DFT results

| formula | symmetry | case | method | remark | result |
|---|---|---|---|---|---|
| 2H-AlN | - | +0.5% uniaxial strain along [0001] | SCAN+rVV10 | - | energy relative to the unstrained structure 0.229 meV per atom; applied uniaxial stress (σ > 0 for tension) 1.768 GPa |
| C2/m TaSb2(20-1) on top of R-3c LaAlO3(10-14) | - | - | r²SCAN+rVV10 with HSE06 band edges | this method failed a lab check: a barrier's change between two metals on one substrate | E_c − E_F at the interface 1.62 eV; E_F − E_v at the interface 3.63 eV |
| Al21.6La18.4O60 glass | - | - | r²SCAN+rVV10 | a learned potential made the glass | specific heat capacity in the harmonic approximation at 100 K 0.189 kJ/(kg K); specific heat capacity in the harmonic approximation at 150 K 0.281 kJ/(kg K); specific heat capacity in the harmonic approximation at 200 K 0.352 kJ/(kg K); specific heat capacity in the harmonic approximation at 250 K 0.407 kJ/(kg K); specific heat capacity in the harmonic approximation at 300 K 0.449 kJ/(kg K); specific heat capacity in the harmonic approximation at 400 K 0.504 kJ/(kg K) |
| HS2IO8 | P21/c | - | r²SCAN+rVV10 shifted to the HSE06 gap | - | photon energy at which the direct absorption coefficient reaches 1 μm⁻¹ 4.63 eV; calculated absorption onset energy minus bandgap 0.29 eV; photon energy at which the direct absorption coefficient reaches 10 μm⁻¹ 4.71 eV; optical absorption coefficient for vertical transitions at a wavelength of 589 nm 0.00 per μm; ideal PCE at 0.5 μm absorber thickness (direct transitions only) 0.0 % |
| Sc3AgO (scandium silver oxide) | Cmcm | - | r²SCAN | - | scandium 3d density of states at the Fermi energy per eV per scandium atom 1.09; silver 4d density of states at the Fermi energy per eV per silver atom 0.081; oxygen 2p density of states at the Fermi energy per eV per oxygen atom 0.036 |
| Mg-Cu-In compound MgCu6In | P-6m2 | - | PET-OMAD-S (machine-learned potential) | - | bulk modulus B_0 114 GPa |
| TbDy2YN4 | P2/m | - | r²SCAN | 4f levels left out | E above hull 1 meV per atom; mass density 8.88 g/cm³ |
| Ge4Se9 | Pca21 | - | r²SCAN+D4 | - | mass density 4.31 g/cm³; decomposition energy ΔE_d (compound minus competing phases) 4 meV per atom |